First-principles data

Task: estimate the r²SCAN result for LiRaFeF6 (space group P312) (remark: other calculations of this phase find no net moment).
Answer: magnetic moment per formula unit 5.00 μB